CoRh2Pt5 [Fmmm] was studied in r²SCAN+SOC, where its anisotropy field equals 12 T, its hardness parameter κ equals 3.10, its upper bound on (BH)_max equals 79 kJ/m³ and its total spin magnetisation (μ₀M_spin) equals 0.63 T.